Computed values

| Compound | Space group | Method | ω_p [eV] | Root mean square (RMS) electron velocity on the Fermi surface [×10⁵ m/s] | ρλ [×10⁻¹⁶ Ω m²] | Lowest free-carrier plasma energy [eV] | Plasma frequency along the direction where it is highest [eV] | ρλ along the most favorable axis [×10⁻¹⁶ Ω m²] |
|---|---|---|---|---|---|---|---|---|
| Sc8C4N | R-3m | DFT-r2SCAN | 1.13 | 2.00 | 79.8 | 1.01 | 1.19 | 74.2 |
| Ag1 Al2 Mg6 | P-62m, #189 | DFT-r2SCAN | 5.67 | 8.19 | 13.3 | 5.18 | 6.55 | 11.0 |